Crystal & Space group & Functional & Theoretical smallest direct gap [eV] \\
\hline
TaNbO$_{5}$ & I4mm, no. 107 & revPBE & 1.366 \\